First-principles data

Crystal; Space group; Theory; Result
SiO2(10-10) (P3221) covered by LiCoO2(0001) (R-3m); -; r²SCAN+rVV10; shortest nearest-neighbor distance across the interface 1.70 Å
Hf4Ru3Zn; Pmmm; DFT (r2SCAN); "hafnium 5d density of states at the Fermi energy per eV per hafnium atom 0.24; ruthenium 4d density of states at the Fermi energy per eV per ruthenium atom 0.11; zinc 3d density of states at the Fermi energy per eV per zinc atom 0.006"